Simulation summary

Crystal & Functional & Remark & Result \\
\hline
Pnma MoO3(100) on R-3m KSmS2(10-14) & r2SCAN+rVV10 with HSE06 band edges & 4f levels left out & valence offset (film less substrate) -2.52 eV; conduction offset (film less substrate) -2.41 eV \\
tetragonal CuGaSe$_2$(110)/cubic AlP(110) interface & r2SCAN+rVV10 with HSE06 band edges & - & valence offset (film less substrate) 0.67 eV \\
P-43m Cu3VS4(110) on Pna21 MgSiN2(010) & r2SCAN+rVV10 with HSE06 band edges & - & valence offset (film less substrate) 1.70 eV; conduction offset (film less substrate) -1.89 eV \\
rhombohedral TlBiTe$_2$(0001)/hexagonal BeO(10$\bar{1}$0) interface, fit 2 & r2SCAN+rVV10 with HSE06 band edges & - & valence offset (film less substrate) 4.25 eV; conduction offset (film less substrate) -5.14 eV \\
R-3c Fe2O3(0001) on R-3c Cr2O3(0001) & r2SCAN+rVV10 with HSE06 band edges & - & valence offset (film less substrate) -0.362 eV; conduction offset (film less substrate) -1.46 eV \\
hexagonal AcBr$_3$(10$\bar{1}$0)/paraelectric BaAl$_2$O$_4$(0001) interface & r2SCAN+rVV10 with HSE06 band edges & - & valence offset (film less substrate) 0.754 eV; conduction offset (film less substrate) 0.0487 eV \\
tetragonal ZnSiAs$_2$(101)/tetragonal ZnSnP$_2$(101) interface, fit 2 & r2SCAN+rVV10 with HSE06 band edges & not checked against measurements & valence offset (film less substrate) 0.23 eV; conduction offset (film less substrate) 0.20 eV \\
monoclinic Pb$_2$O$_3$(100)/perovskite YScO$_3$(001) interface & r2SCAN+rVV10 with HSE06 band edges & - & valence offset (film less substrate) 0.55 eV; conduction offset (film less substrate) -3.77 eV \\
zinc-blende BeTe(110)/tetragonal ZnGeAs$_2$(110) interface & r2SCAN+rVV10 & not checked against measurements & valence offset (film less substrate) -0.28 eV; conduction offset (film less substrate) 1.16 eV \\
orthorhombic BeSiN$_2$(100)/tetragonal SnO$_2$(101) interface & r2SCAN+rVV10 with HSE06 band edges & - & valence offset (film less substrate) 0.748 eV; conduction offset (film less substrate) 4.40 eV \\
Pm-3m KHgF3(100) on R-3m CuInO2(01-12) & r2SCAN+rVV10 with HSE06 band edges & - & valence offset (film less substrate) -1.04 eV; conduction offset (film less substrate) -0.556 eV \\
β-KBiS$_2$(10$\bar{1}$4)/SiC(110) [F$\bar{4}$3m] interface & r2SCAN+rVV10 with HSE06 band edges & - & valence offset (film less substrate) -0.811 eV; conduction offset (film less substrate) -1.34 eV \\
orthorhombic Ca$_2$Sn(101)/monoclinic MgV$_2$O$_6$(001) interface & r2SCAN+rVV10 with HSE06 band edges & - & valence offset (film less substrate) 3.28 eV; conduction offset (film less substrate) -0.33 eV \\
orthorhombic FeP$_2$(010)/GaSe(0001) [P6$_3$/mmc] interface & r2SCAN+rVV10 with HSE06 band edges & - & valence offset (film less substrate) -0.73 eV; conduction offset (film less substrate) -0.91 eV \\
cubic SrF$_2$(110)/orthorhombic SrZrO$_3$(001) interface & r2SCAN+rVV10 with HSE06 band edges & - & valence offset (film less substrate) -3.37 eV; conduction offset (film less substrate) 0.394 eV \\
HfO$_2$(011) [Pbca]/cubic ZrO$_2$(110) interface & r2SCAN+rVV10 with HSE06 band edges & - & valence offset (film less substrate) -0.390 eV; conduction offset (film less substrate) 0.625 eV \\
tetragonal AgLaOS(102)/cubic MgSe(100) interface & r2SCAN+rVV10 with HSE06 band edges & - & valence offset (film less substrate) 0.11 eV; conduction offset (film less substrate) -0.03 eV \\
P-3m1 ZrS2(0001) on P3121 GaPO4(0001) & r2SCAN+rVV10 with HSE06 band edges & - & valence offset (film less substrate) 1.19 eV; conduction offset (film less substrate) -3.85 eV \\
rhombohedral Al$_2$O$_3$(0001)/hexagonal WS$_2$(0001) interface, fit 2 & r2SCAN+rVV10 with HSE06 band edges & - & valence offset (film less substrate) -1.76 eV; conduction offset (film less substrate) 4.93 eV \\
hexagonal CuScO$_2$(10$\bar{1}$0)/GaSe(0001) [P6$_3$/mmc] interface & r2SCAN+rVV10 with HSE06 band edges & - & valence offset (film less substrate) -0.31 eV; conduction offset (film less substrate) 1.55 eV \\
tetragonal Si$_3$Ge(110) [diamond structure (100)]/cubic Li$_2$Te(111) interface & r2SCAN+rVV10 with HSE06 band edges & - & valence offset (film less substrate) 1.31 eV; conduction offset (film less substrate) -0.79 eV \\
fluorite CaF$_2$(111)/monoclinic B$_4$C(010) interface & r2SCAN+rVV10 with HSE06 band edges & - & valence offset (film less substrate) -5.04 eV \\
tetragonal SnO$_2$(101)/hexagonal WSe$_2$(0001) interface & r2SCAN+rVV10 with HSE06 band edges & - & valence offset (film less substrate) -2.66 eV; conduction offset (film less substrate) -1.22 eV \\
cubic KCl(100)/cubic PbSe(100) interface & r2SCAN+rVV10 with HSE06 band edges & - & valence offset (film less substrate) -3.36 eV; conduction offset (film less substrate) 2.93 eV \\
chalcopyrite MgGeAs$_2$(110)/tetragonal AgGaSe$_2$(110) interface & r2SCAN+rVV10 with dielectric-dependent hybrid r2SCAN band edges & not checked against measurements & valence offset (film less substrate) 0.39 eV; conduction offset (film less substrate) 0.47 eV \\
trigonal BaMg$_2$Bi$_2$(0001)/cubic Rb$_2$Se(111) interface & r2SCAN+rVV10 with HSE06 band edges & - & valence offset (film less substrate) 1.97 eV \\
orthorhombic GeF$_2$(100)/ferroelectric orthorhombic ZrO$_2$(100) interface & r2SCAN+rVV10 with HSE06 band edges & - & valence offset (film less substrate) 1.66 eV; conduction offset (film less substrate) 1.30 eV \\
γ-Li$_3$PO$_4$(100)/tetragonal PtS(110) interface & r2SCAN+rVV10 with HSE06 band edges & - & valence offset (film less substrate) -3.39 eV; conduction offset (film less substrate) 3.01 eV \\
grossite CaAl$_4$O$_7$(100)/monoclinic Ba$_2$ZnO$_3$(001) interface & r2SCAN+rVV10 with HSE06 band edges & - & valence offset (film less substrate) -1.20 eV; conduction offset (film less substrate) 0.21 eV \\
Fm-3m BaSe(100) on I4/mmm Sr4P2O(001) & r2SCAN+rVV10 with HSE06 band edges & - & valence offset (film less substrate) -0.785 eV; conduction offset (film less substrate) -0.0233 eV \\
tetragonal HfO$_2$(101)/cubic CdTe(110) interface & r2SCAN+rVV10 with HSE06 band edges & - & valence offset (film less substrate) -3.26 eV; conduction offset (film less substrate) 1.75 eV \\
orthorhombic KAuO$_2$(011)/TiO$_2$(110) [P4$_2$/mnm] interface, fit 3 & r2SCAN+rVV10 with HSE06 band edges & - & valence offset (film less substrate) 0.763 eV; conduction offset (film less substrate) 0.288 eV \\